hybrid DFT (HSE06) predicts that ordered SnTe₀.₂S₀.₈ [Cmc2₁] has a computed E_gap of 1.2 eV.

hybrid DFT (HSE06) predicts that InCrS3 [P21/m] has a computed E_gap of 1.6 eV.

HISS gives the Ca-La-Li compound CaLa₂Li₃ [P4/mmm] a computed E_gap of 0.0 eV.

DFT (r2SCAN) gives Ca₄SiO₂ [Amm2] a computed E_gap of 0.0 eV.